{"formula": "Pd13Sn9", "sg": "P3_121", "xc": "r2SCAN meta-GGA", "unit cell volume (66 atoms) [Å³]": 1167}
{"formula": "GeRh2Zn", "sg": "Fm-3m", "xc": "r2SCAN meta-GGA", "unit cell volume [Å³]": 215.7, "number of atoms in the cell": 16}
{"formula": "Br7ClSr4", "sg": "Pm", "xc": "r2SCAN meta-GGA", "unit cell volume [Å³]": 416.8, "number of formula units Z": 1}
{"formula": "B-Ta2O5", "sg": "C2/c", "xc": "r2SCAN meta-GGA", "unit cell volume (28 atoms) [Å³]": 336.8, "volume per atom [Å³]": 12.03}